Simulation summary

formula  symmetry  theory  result
CoPt₃Pd₄ intermetallic  C2/m, no. 12  SevenNet-l3i5 (machine-learned potential)  volume of the conventional unit cell 240.0 Å³; number of atoms in the cell 16
θ-Al₂Cu  I4/mcm, no. 140  PET-OMat-S (machine-learned potential)  volume of the conventional unit cell 178.5 Å³; number of atoms in the cell 12; volume per atom 14.87 Å³
TlBPAs  R3m  DFT-LDA  volume of the conventional unit cell (hexagonal axes) 234.6 Å³; number of atoms in the cell 12
Ti4AuInN2  P-6m2  DFT (PBEsol)  volume of the conventional unit cell 108.2 Å³; number of formula units Z 1
rubidium hexafluoronickelate(IV) (Rb₂NiF₆)  Fm3̄m, no. 225  AM05  volume of the conventional unit cell 634.1 Å³; number of atoms in the cell 36
argentic oxide (AgO)  P4₂/mmc, no. 131  SCAN+rVV10  volume of the conventional unit cell (4 atoms) 57.01 Å³
ordered In₀.₂₅Ga₀.₇₅Te  P3m1, no. 156  rev-vdW-DF2  volume of the conventional unit cell 255.5 Å³; number of atoms in the cell 8; volume per atom 31.93 Å³
NaLiIr₂Ga₄ intermetallic  P4/mmm, no. 123  DFT (PBE)  volume of the conventional unit cell (8 atoms) 119.8 Å³
YCuAl intermetallic  P6̄2m, no. 189  PET-MAD-S 1.6 (machine-learned potential)  volume of the conventional unit cell (Z = 3) 172.4 Å³
silver aluminum gallium telluride Ag₄Al₃GaTe₈  P1, no. 1  r2SCAN meta-GGA  volume of the conventional unit cell 481.3 Å³; number of formula units Z 1; volume per atom 30.08 Å³
HfSSe  P3m1, no. 156  rev-vdW-DF2  volume of the conventional unit cell (3 atoms) 70.70 Å³
BaGa₂Ge₂O₈  P2₁/c, no. 14  RPBE  volume of the conventional unit cell 883.0 Å³; number of atoms in the cell 52
Sn3Bi2Se6  P-31m  r²SCAN+rVV10  volume of the conventional unit cell (Z = 1) 319.6 Å³
BaCu₂In intermetallic  R3̄m, no. 166  DFT (PBEsol)  volume of the conventional unit cell (hexagonal axes, 12 atoms) 290.7 Å³
bismuth magnesium oxide Bi₂Mg₈O₁₁  C2, no. 5  r²SCAN+U  volume of the conventional unit cell 1420 Å³; number of formula units Z 6; volume per atom 11.27 Å³
strontium hafnium zirconium oxide Sr₂HfZrO₆  Pmna, no. 53  MACE-MPA-0 (machine-learned potential)  volume of the conventional unit cell (20 atoms) 283.6 Å³; volume per atom 14.18 Å³
sodium barium oxide Na₂BaO₂  P3̄m1, no. 164  r²SCAN+rVV10  volume of the conventional unit cell (Z = 1) 83.05 Å³
ZrPtS₂Te₂  P3m1, no. 156  r²SCAN+rVV10  volume of the conventional unit cell 153.5 Å³; number of formula units Z 1
AgZnIn2  R-3m  r²SCAN+rVV10+SOC  volume of the conventional unit cell (hexagonal axes) 241.8 Å³; number of atoms in the cell 12; volume per atom 20.15 Å³
scandium mercury nitride Sc₃Hg₂N₂  R3̄m, no. 166  r²SCAN+rVV10  volume of the conventional unit cell (hexagonal axes, Z = 3) 328.9 Å³
delta-NiIn  Pm-3m  r2SCAN meta-GGA  volume of the conventional unit cell 30.20 Å³; number of atoms in the cell 2; volume per atom 15.10 Å³
LuAl₃ intermetallic  P6₃/mmc, no. 194  PET-MAD-S 1.6 (machine-learned potential)  volume of the conventional unit cell 147.4 Å³; number of atoms in the cell 8
rubidium niobate (RbNbO₃)  P4mm, no. 99  DFT (PBE)  volume of the conventional unit cell (Z = 1) 84.60 Å³; volume per atom 16.92 Å³
Sn₄C₃O  R3̄m, no. 166  HSE06 hybrid DFT  volume of the conventional unit cell (hexagonal axes) 333.3 Å³; number of formula units Z 3
niobium silver silicide NbAgSi₂  P4/nmm, no. 129  OFR2  volume of the conventional unit cell 123.0 Å³; number of formula units Z 2
WTc2As12  C2/c  r2SCAN meta-GGA  volume of the conventional unit cell 1118 Å³; number of atoms in the cell 60; volume per atom 18.64 Å³
strontium calcium tin oxide SrCa₃Sn₄O₁₂  Pm, no. 6  r2SCAN meta-GGA  volume of the conventional unit cell 252.2 Å³; number of formula units Z 1
stishovite (silicon(IV) oxide)  P4₂/mnm, no. 136  DFT (PBEsol)  volume of the conventional unit cell 47.42 Å³; number of formula units Z 2
Mg₅Mn₂Se₃Te₄  R3m, no. 160  PET-OMat-S+D3(BJ) (machine-learned potential)  volume of the conventional unit cell (hexagonal axes) 1225 Å³; number of atoms in the cell 42
PtNi₂CuGa₄ intermetallic  P4mm, no. 99  HSE06 hybrid DFT  volume of the conventional unit cell (8 atoms) 105.2 Å³
indium monoarsenide (InAs)  P4/nmm, no. 129  DFT (PBE)  volume of the conventional unit cell 100.6 Å³; number of atoms in the cell 4
SnPb₃S₃Se  Pmmm, no. 47  r²SCAN+SOC  volume of the conventional unit cell 213.1 Å³; number of formula units Z 1; volume per atom 26.64 Å³